First-principles data

Li$_5$Cu [Amm2, orthorhombic] | PBEsol | energy of formation 0.04 eV per atom
VZnCd$_2$In$_3$ [C2/m, monoclinic] | r2SCAN | energy of formation 0.11 eV per atom